| crystal | symmetry | functional | conventional cell volume [Å³] | number of atoms in the cell |
|---|---|---|---|---|
| MgGeN$_2$ | I$\bar{4}$2d | LDA | 183.8 | 16 |